First-principles data

When HgZnSeS (space group Cc, no. 9) (-1.2% [010] uniaxial strain) is calculated with HSE, the distance from mercury to the furthest atom in its first coordination sphere is 2.656 Å and the ⟨ε⊥⟩ is 0.391 %.